r2SCAN meta-GGA run on Mg₆Pd₂Zn [P3̄m1] finished: per-atom electron population of the occupied Pd(4d) states = 9.7, centroid of the occupied Pd 4d PDOS (E_F = 0) = -3.16 eV, per-atom electron population of the occupied Zn(3d) states = 10, centroid of the occupied Zn 3d PDOS (E_F = 0) = -7.72 eV
r2SCAN meta-GGA run on ZrNiRh2 [P4/mmm] finished: per-atom electron population of the occupied Zr(4d) states = 3.0, centroid of the occupied Zr 4d PDOS (E_F = 0) = -2.89 eV, per-atom electron population of the occupied Ni(3d) states = 8.7, centroid of the occupied Ni 3d PDOS (E_F = 0) = -1.75 eV, per-atom electron population of the occupied Rh(4d) states = 8.3, centroid of the occupied Rh 4d PDOS (E_F = 0) = -2.57 eV
r2SCAN meta-GGA run on LuScO₃ [P6₃/mmc] finished: per-atom electron population of the occupied Lu(5d) states = 1.2, barycentre of the filled part of the Lu 5d band referenced to the valence band edge E_v = -2.66 eV, per-atom electron population of the occupied Lu(4f) states = 14, barycentre of the filled part of the Lu 4f band referenced to the valence band edge E_v = -1.82 eV, per-atom electron population of the occupied Sc(3d) states = 1.2, barycentre of the filled part of the Sc 3d band referenced to the valence band edge E_v = -2.96 eV
r2SCAN meta-GGA run on Sc₁₂Fe₆Ga [Im3̄] finished: per-atom electron population of the occupied Sc(3d) states = 1.9, centroid of the occupied Sc 3d PDOS (E_F = 0) = -1.42 eV, per-atom electron population of the occupied Fe(3d) states = 6.9, centroid of the occupied Fe 3d PDOS (E_F = 0) = -2.30 eV, per-atom electron population of the occupied Ga(4s) states = 1.3, centroid of the occupied Ga 4s PDOS (E_F = 0) = -6.24 eV
r2SCAN meta-GGA run on Cs₂Tl₃AgF₁₂ [R3̄m] finished: per-atom electron population of the occupied Ag(4d) states = 9.9, barycentre of the filled part of the Ag 4d band referenced to the valence band edge E_v = -0.58 eV, per-atom electron population of the occupied F(2p) states = 5.6, barycentre of the filled part of the F 2p band referenced to the valence band edge E_v = -3.51 eV
r2SCAN+rVV10 run on (NH₄)₄(CO₃)(HCO₃)₂·H₂O [Fmm2] finished: per-atom electron population of the occupied C(2p) states = 1.4, barycentre of the filled part of the C 2p band referenced to the valence band edge E_v = -5.66 eV, per-atom electron population of the occupied H(1s) states = 0.4, barycentre of the filled part of the H 1s band referenced to the valence band edge E_v = -7.32 eV, per-atom electron population of the occupied O(2p) states = 4.8, barycentre of the filled part of the O 2p band referenced to the valence band edge E_v = -3.02 eV
r2SCAN meta-GGA run on Ti4Ni3Rh2 [C2/m] finished: per-atom electron population of the occupied Ti(3d) states = 2.9, centroid of the occupied Ti 3d PDOS (E_F = 0) = -2.35 eV, per-atom electron population of the occupied Ni(3d) states = 8.8, centroid of the occupied Ni 3d PDOS (E_F = 0) = -2.16 eV, per-atom electron population of the occupied Rh(4d) states = 8.3, centroid of the occupied Rh 4d PDOS (E_F = 0) = -3.47 eV
r2SCAN meta-GGA run on Ta₃V₃Rh₂ [Pmm2] finished: per-atom electron population of the occupied Ta(5d) states = 4.1, centroid of the occupied Ta 5d PDOS (E_F = 0) = -2.53 eV, per-atom electron population of the occupied V(3d) states = 3.9, centroid of the occupied V 3d PDOS (E_F = 0) = -1.70 eV, per-atom electron population of the occupied Rh(4d) states = 8.1, centroid of the occupied Rh 4d PDOS (E_F = 0) = -3.56 eV
r2SCAN meta-GGA run on Fe₂Ni₃Ir₅ [C2/m] finished: per-atom electron population of the occupied Fe(3d) states = 6.5, centroid of the occupied Fe 3d PDOS (E_F = 0) = -3.61 eV, per-atom electron population of the occupied Ni(3d) states = 8.8, centroid of the occupied Ni 3d PDOS (E_F = 0) = -2.09 eV, per-atom electron population of the occupied Ir(5d) states = 8.0, centroid of the occupied Ir 5d PDOS (E_F = 0) = -3.79 eV
r2SCAN meta-GGA run on Ag7Te6F31 [P1] finished: per-atom electron population of the occupied Ag(4d) states = 10, barycentre of the filled part of the Ag 4d band referenced to the valence band edge E_v = -0.78 eV, per-atom electron population of the occupied Te(5s) states = 1.6, barycentre of the filled part of the Te 5s band referenced to the valence band edge E_v = -8.85 eV, per-atom electron population of the occupied Te(5p) states = 1.5, barycentre of the filled part of the Te 5p band referenced to the valence band edge E_v = -5.88 eV
r2SCAN+rVV10 run on Cs₂TlInI₄ [P2/m] finished: per-atom electron population of the occupied Cs(5p) states = 6.0, barycentre of the filled part of the Cs 5p band referenced to the valence band edge E_v = -7.99 eV, per-atom electron population of the occupied Tl(6s) states = 2.0, barycentre of the filled part of the Tl 6s band referenced to the valence band edge E_v = -4.19 eV, per-atom electron population of the occupied Tl(6p) states = 0.9, per-atom electron population of the occupied In(5s) states = 2.0
r2SCAN+U+rVV10 run on Ni(NH₃)₂Br₂ [C2/m] finished: per-atom electron population of the occupied Ni(3d) states = 8.3, barycentre of the filled part of the Ni 3d band referenced to the valence band edge E_v = -3.00 eV, per-atom electron population of the occupied N(2p) states = 4.3, barycentre of the filled part of the N 2p band referenced to the valence band edge E_v = -5.70 eV, per-atom electron population of the occupied H(1s) states = 0.5, barycentre of the filled part of the H 1s band referenced to the valence band edge E_v = -6.85 eV